Simulation summary

| Compound | Symmetry | System | Functional | Result | experiment |
|---|---|---|---|---|---|
| Pt₉Fe₂Nb | P4/mmm, no. 123 | - | DFT (r2SCAN) | ΔE_hull 0.0 meV/atom; cohesive energy (E_coh) 6.02 eV/atom; density of states at the Fermi energy 0.52 per eV per atom; bare electronic specific heat coefficient γ 14.5 mJ/(mol K²); density 18.07 g cm⁻³; formation energy E_f calculated with spin–orbit coupling (SOC) -0.426 eV/atom | - |
| AlFe₄Ti | F-43m, no. 216 | - | DFT (r2SCAN) | ΔE_hull 27 meV/atom; cohesive energy (E_coh) 4.69 eV/atom; density of states at the Fermi energy 0.40 per eV per atom; bare electronic specific heat coefficient γ 5.64 mJ/(mol K²); density 6.47 g cm⁻³ | - |
| AlAg₆F₁₂ | R-3, no. 148 | - | DFT (r2SCAN) | ΔE_hull 10 meV/atom; cohesive energy (E_coh) 3.47 eV/atom; density of states at the Fermi energy 0.21 per eV per atom; bare electronic specific heat coefficient γ 9.3 mJ/(mol K²); density 5.69 g cm⁻³ | - |
| SnAu₄Ca₂Ge₃ | P-4m2, no. 115 | - | DFT (r2SCAN) | ΔE_hull 48 meV/atom; cohesive energy (E_coh) 3.74 eV/atom; density of states at the Fermi energy 0.35 per eV per atom; bare electronic specific heat coefficient γ 8.2 mJ/(mol K²); density 9.35 g cm⁻³; formation energy E_f calculated with spin–orbit coupling (SOC) -0.480 eV/atom | - |
| Al₇Ga₄Ca₃ | C2/m, no. 12 | - | DFT (r2SCAN) | ΔE_hull 35 meV/atom; cohesive energy (E_coh) 3.39 eV/atom; density of states at the Fermi energy 0.24 per eV per atom; bare electronic specific heat coefficient γ 8.0 mJ/(mol K²); density 3.58 g cm⁻³ | - |
| VAgO₃ | P2₁/m, no. 11 | - | DFT (r2SCAN) | constant-volume heat capacity (Cv, 50 K) 27.0 J/(mol K); constant-volume heat capacity (Cv, 100 K) 51.5 J/(mol K); constant-volume heat capacity (Cv, 200 K) 80.5 J/(mol K); constant-volume heat capacity (Cv, 298 K) 96.0 J/(mol K); constant-volume heat capacity (Cv, 600 K) 115.0 J/(mol K); constant-volume heat capacity (Cv, 1000 K) 121.0 J/(mol K) | - |
| Ga₈Co₃Sc₃ | Immm, no. 71 | - | DFT (r2SCAN) | ΔE_hull 42 meV/atom; cohesive energy (E_coh) 3.96 eV/atom; density of states at the Fermi energy 0.32 per eV per atom; bare electronic specific heat coefficient γ 10.6 mJ/(mol K²); density 6.59 g cm⁻³ | - |
| HgCs₂Cl | Cmcm, no. 63 | - | r2SCAN+rVV10 | ΔE_hull 56 meV/atom; cohesive energy (E_coh) 2.14 eV/atom; density of states at the Fermi energy 0.60 per eV per atom; bare electronic specific heat coefficient γ 5.68 mJ/(mol K²); density 4.63 g cm⁻³; formation energy E_f calculated with spin–orbit coupling (SOC) -1.247 eV/atom | - |
| α-Ta₂C | P-3m1, no. 164 | - | DFT (r2SCAN) | ΔE_hull 0.0 meV/atom; cohesive energy (E_coh) 8.54 eV/atom; density of states at the Fermi energy 0.21 per eV per atom; bare electronic specific heat coefficient γ 1.47 mJ/(mol K²); density 14.99 g cm⁻³; formation energy E_f calculated with spin–orbit coupling (SOC) -0.713 eV/atom | density 15.1 g/cm³ (298 K), formation enthalpy -47.2 kcal/mol, or -0.682 eV/atom (298 K); Ta2C (hexagonal): cohesive energy 8.58 eV per atom (atomization energy from thermochemical data at 298 K) |
| CoCrO4 | Cmcm | - | r2SCAN+U | entropy of lattice vibrations at 50 K 5.4 J/(mol K); entropy of lattice vibrations at 100 K 25.2 J/(mol K); entropy of lattice vibrations at 200 K 71.4 J/(mol K); entropy of lattice vibrations at 298 K 110.4 J/(mol K); entropy of lattice vibrations at 600 K 196.2 J/(mol K); entropy of lattice vibrations at 1000 K 268.2 J/(mol K) | - |
| La12Co6Tl | Im-3 | - | r2SCAN+DMFT at 600 K with a fixed double counting | DMFT magnetic-ion character of the band-edge states (lesser of the two edge values, 0 if there is no gap or a broad band defines it) 0.00 %; electronic heat capacity coefficient by DMFT 40.1 mJ/(mol K²) | - |
| Fe₃MnHf₄ | P4/mmm, no. 123 | at 2 GPa | PBEsol+DMFT | Sommerfeld coefficient γ 19.064 mJ/(mol K²) | - |
| alpha-Ti | - | - | PBEsol+DMFT | Sommerfeld coefficient γ 2.575 mJ/(mol K²) | Sommerfeld coefficient 3.35 mJ/(mol K²) (normal state, low-temperature heat capacity) |
| Ti₂NiO₅ | Cmcm, no. 63 | - | r2SCAN+U | constant-volume heat capacity (Cv, 50 K) 13.6 J/(mol K); constant-volume heat capacity (Cv, 100 K) 53.6 J/(mol K); constant-volume heat capacity (Cv, 200 K) 116.0 J/(mol K); constant-volume heat capacity (Cv, 298 K) 149.6 J/(mol K); constant-volume heat capacity (Cv, 600 K) 184.0 J/(mol K); constant-volume heat capacity (Cv, 1000 K) 193.6 J/(mol K) | - |
| PdNb₈ | I4/mmm, no. 139 | - | DFT (r2SCAN) | ΔE_hull 7 meV/atom; cohesive energy (E_coh) 6.26 eV/atom; density of states at the Fermi energy 0.83 per eV per atom; bare electronic specific heat coefficient γ 17.55 mJ/(mol K²); density 8.88 g cm⁻³ | - |
| Al₂Pd₈Si | C2/m, no. 12 | - | DFT (r2SCAN) | ΔE_hull 38 meV/atom; cohesive energy (E_coh) 4.71 eV/atom; density of states at the Fermi energy 0.32 per eV per atom; bare electronic specific heat coefficient γ 8.2 mJ/(mol K²); density 9.53 g cm⁻³ | - |
| Al₇Y₆ | R-3m, no. 166 | - | DFT (r2SCAN) | ΔE_hull 67 meV/atom; cohesive energy (E_coh) 4.27 eV/atom; density of states at the Fermi energy 0.61 per eV per atom; bare electronic specific heat coefficient γ 18.7 mJ/(mol K²); density 4.10 g cm⁻³ | - |
| Sn₂Cd₂SbAs₃ | C2, no. 5 | - | r2SCAN+rVV10 | constant-volume heat capacity (Cv, 50 K) 82.4 J/(mol K); constant-volume heat capacity (Cv, 100 K) 143.2 J/(mol K); constant-volume heat capacity (Cv, 200 K) 181.6 J/(mol K); constant-volume heat capacity (Cv, 298 K) 191.2 J/(mol K); constant-volume heat capacity (Cv, 600 K) 197.6 J/(mol K); constant-volume heat capacity (Cv, 1000 K) 198.4 J/(mol K) | - |
| Zn₃Pt₄Ca₂ | Cmce, no. 64 | - | DFT (r2SCAN) | ΔE_hull 33 meV/atom; cohesive energy (E_coh) 4.30 eV/atom; density of states at the Fermi energy 0.32 per eV per atom; bare electronic specific heat coefficient γ 6.84 mJ/(mol K²); density 11.08 g cm⁻³; formation energy E_f calculated with spin–orbit coupling (SOC) -0.785 eV/atom | - |
| ScUS3 | Cmcm | - | DFT (r2SCAN) | constant-volume heat capacity (Cv, 50 K) 27.5 J/(mol K); constant-volume heat capacity (Cv, 100 K) 66.5 J/(mol K); constant-volume heat capacity (Cv, 200 K) 103.0 J/(mol K); constant-volume heat capacity (Cv, 298 K) 114.0 J/(mol K); constant-volume heat capacity (Cv, 600 K) 122.0 J/(mol K); constant-volume heat capacity (Cv, 1000 K) 123.5 J/(mol K) | - |
| orthorhombic PbBr₂ | - | - | DFT (PBEsol) | lowest ω_opt(Γ) (< 0 if imaginary) 16.20 cm^-1; directionally averaged linear coefficient of thermal expansion (CTE) at 300 K 27.17 10⁻⁶/K; average Grüneisen parameter at 300 K 1.329; isobaric heat capacity at 300 K 76.17 J/(mol K); entropy (298.15 K) 156.66 J/(mol K) | heat capacity 80.12 J/(mol K) (298 K), standard entropy 162 J/(mol K) (orthorhombic) |
| UCoTlS₃ | Cmcm, no. 63 | - | DFT (r2SCAN) | ΔE_hull 0.0 meV/atom; cohesive energy (E_coh) 4.67 eV/atom; density of states at the Fermi energy 0.26 per eV per atom; bare electronic specific heat coefficient γ 3.72 mJ/(mol K²); density 6.90 g cm⁻³; formation energy E_f calculated with spin–orbit coupling (SOC) -1.136 eV/atom | - |
| RbH3P2O6 | P-1 | - | DFT (r2SCAN) | entropy of lattice vibrations at 50 K 32 J/(mol K); entropy of lattice vibrations at 100 K 79 J/(mol K); entropy of lattice vibrations at 200 K 154 J/(mol K); entropy of lattice vibrations at 298 K 212 J/(mol K); entropy of lattice vibrations at 600 K 349 J/(mol K); entropy of lattice vibrations at 1000 K 476 J/(mol K) | - |
| NiRh₂ | Immm, no. 71 | - | DFT (PBEsol) | lowest ω_opt(Γ) (< 0 if imaginary) 158.9 cm^-1; directionally averaged linear coefficient of thermal expansion (CTE) at 300 K 8.594 10⁻⁶/K; average Grüneisen parameter at 300 K 2.181; isobaric heat capacity at 300 K 74.49 J/(mol K); entropy (298.15 K) 91.86 J/(mol K) | - |
| β1-Ni₃Si | - | - | PBEsol+DMFT | Sommerfeld coefficient γ 7.100 mJ/(mol K²) | - |
| MoWTa₄ | P4/mmm, no. 123 | - | PBEsol+DMFT | Sommerfeld coefficient γ 14.010 mJ/(mol K²) | - |
| Bi2TiO5 | Cmc21 | - | DFT (r2SCAN) | constant-volume heat capacity (Cv, 50 K) 44.0 J/(mol K); constant-volume heat capacity (Cv, 100 K) 85.6 J/(mol K); constant-volume heat capacity (Cv, 200 K) 135.2 J/(mol K); constant-volume heat capacity (Cv, 298 K) 160.8 J/(mol K); constant-volume heat capacity (Cv, 600 K) 187.2 J/(mol K); constant-volume heat capacity (Cv, 1000 K) 195.2 J/(mol K) | - |
| Al₄NiGd₂Si₂ | I4/mmm, no. 139 | - | PBEsol+DMFT | Sommerfeld coefficient γ 6.669 mJ/(mol K²) | - |
| ScCu3O6 | Cmmm | -1.5% uniaxial strain along [010] | PBEsol+DMFT | Sommerfeld coefficient γ 26.62 mJ/(mol K²) | - |
| Al₅Ag₃La₂ | P-4m2, no. 115 | - | DFT (r2SCAN) | ΔE_hull 87 meV/atom; cohesive energy (E_coh) 3.79 eV/atom; density of states at the Fermi energy 0.54 per eV per atom; bare electronic specific heat coefficient γ 12.8 mJ/(mol K²); density 5.67 g cm⁻³ | - |
| GaAgPdPt | P4mm, no. 99 | - | PBEsol+DMFT | Sommerfeld coefficient γ 2.512 mJ/(mol K²) | - |
| Al₂Te₅ | I4/m, no. 87 | - | r2SCAN+rVV10 | constant-volume heat capacity (Cv, 50 K) 77.7 J/(mol K); constant-volume heat capacity (Cv, 100 K) 121.8 J/(mol K); constant-volume heat capacity (Cv, 200 K) 154.7 J/(mol K); constant-volume heat capacity (Cv, 298 K) 164.5 J/(mol K); constant-volume heat capacity (Cv, 600 K) 172.2 J/(mol K); constant-volume heat capacity (Cv, 1000 K) 173.6 J/(mol K) | - |